First-principles data

With r2SCANh, we obtain for Zn16Sn15O45(SeO3) (space group R3) a net magnetic moment of 0.00 μB per formula unit.
With AM05, we obtain for Pt<sub>3</sub>CuNi<sub>4</sub> (space group Pmm2) (remark: another spin order may be lower) a net magnetic moment of 3.47 μB per formula unit.
Calculations on SrCaZrFeO<sub>6</sub> (space group F-43m) with MS2 (remark: another spin order may be lower) yield a net magnetic moment of 2.0 μB per formula unit.
With r2SCAN+rVV10, we obtain for FeCl<sub>4</sub> (space group Cmmm) a net magnetic moment of 0.00 μB per formula unit.
With r2SCAN+rVV10, we obtain for NiZnAsBr (space group Pm) a net magnetic moment of 0.00 μB per formula unit.
Calculations on ZrFeNi<sub>4</sub> (space group F-43m) with DFT-r2SCAN yield a net magnetic moment of 4.17 μB per formula unit.
Calculations on hexagonal GdInO<sub>3</sub> with DFT-r2SCAN yield a net magnetic moment of 2.33 μB per formula unit.
With DFT-PBE, we obtain for UTaN<sub>3</sub> (space group Pnma) a net magnetic moment of 0.00 μB per formula unit.
Calculations on HfNi7 (space group P-6m2) with DFT (LDA) (remark: another spin order may be lower) yield a net magnetic moment of 1.21 μB per formula unit.
Calculations on NaMn<sub>4</sub>HTe<sub>4</sub> (space group I-4) with DFT-r2SCAN yield a net magnetic moment of 0.00 μB per formula unit.
With OFR2, we obtain for Mn2Co4PbSb (space group P4/mmm) (remark: another spin order may be lower) a net magnetic moment of 11.01 μB per formula unit.
With TASK, we obtain for Sr2UNiO6 (space group Fm-3m) (remark: another spin order may be lower) a net magnetic moment of 2.00 μB per formula unit.
With DFT-r2SCAN, we obtain for GdGa<sub>3</sub>O<sub>6</sub> (space group C2/m) (remark: another spin order may be lower) a net magnetic moment of 7.0 μB per formula unit.
Calculations on ScMgAu<sub>2</sub> (space group Fm-3m) with DFT-PBEsol yield a net magnetic moment of 0.00 μB per formula unit.
With DFT-r2SCAN, we obtain for MnRhB2 (space group Amm2) a net magnetic moment of 3.05 μB per formula unit.
Calculations on CuHgO<sub>2</sub> (space group P2<sub>1</sub>/c) with DFT-r2SCAN yield a net magnetic moment of 0.00 μB per formula unit.
With DFT-r2SCAN, we obtain for Si<sub>33</sub>C<sub>31</sub> (space group P-43m) a net magnetic moment of 0.00 μB per formula unit.
Calculations on Ba4Mo13O14N7 (space group R-3m) with DFT-r2SCAN yield a net magnetic moment of 0.00 μB per formula unit.
With r2SCAN+rVV10, we obtain for YBeI (space group P-3m1) a net magnetic moment of 0.25 μB per formula unit.
Calculations on NiPdTe (space group P4/nmm) with DFT-r2SCAN yield a net magnetic moment of 0.00 μB per formula unit.
With DFT (LDA), we obtain for MnFeCoNi (space group I-4m2) (remark: another spin order may be lower) a net magnetic moment of 3.70 μB per formula unit.
Calculations on CoAu3 (space group R-3m) with AM05+SOC (remark: another spin order may be lower) yield a net magnetic moment of 1.83 μB per formula unit.
With DFT-r2SCAN, we obtain for MgHf<sub>2</sub>C (space group P6<sub>3</sub>/mmc) a net magnetic moment of 0.00 μB per formula unit.
With r2SCAN+rVV10, we obtain for ZnReB<sub>4</sub>C<sub>16</sub>N<sub>16</sub> (space group P-3m1) (remark: the magnetic order is undecided) a net magnetic moment of 1.00 μB per formula unit.
Calculations on forsterite (Mg<sub>2</sub>SiO<sub>4</sub>) with r2SCAN0 yield a net magnetic moment of 0.00 μB per formula unit.
Calculations on Na2Pd3S4 (space group Immm) with DFT-r2SCAN yield a net magnetic moment of 0.00 μB per formula unit.
With DFT (LDA), we obtain for Cr4Ru8Be3Sn (space group Pm-3m) (remark: another spin order may be lower) a net magnetic moment of 2.00 μB per formula unit.
Calculations on Cu2ZnSnS4 (space group I-4) with r2SCAN+rVV10 yield a net magnetic moment of 0.00 μB per formula unit.
Calculations on Ti<sub>2</sub>VO<sub>5</sub> (space group C2/c) with r2SCAN+U+rVV10 yield a net magnetic moment of 0.00 μB per formula unit.
Calculations on MnFe<sub>4</sub>N<sub>5</sub> (space group I-4) with DFT-PBEsol yield a net magnetic moment of 0.00 μB per formula unit.
With PBE+U, we obtain for Ni<sub>3</sub>Fe<sub>2</sub>VO<sub>8</sub> (space group R-3m) (remark: another spin order may be lower) a net magnetic moment of 3.00 μB per formula unit.
With DFT (LDA), we obtain for InGa<sub>2</sub>Te<sub>3</sub> (space group C2/m) a net magnetic moment of 0.00 μB per formula unit.